Simulation summary

## tetragonal CsNi2S2 [#139]
PBE results
unit cell volume: 209.2 Å³
number of formula units Z: 2
volume per atom: 20.92 Å³

## monoclinic TiNbO4 [#7]
SCAN results
conventional cell volume (12 atoms): 123.4 Å³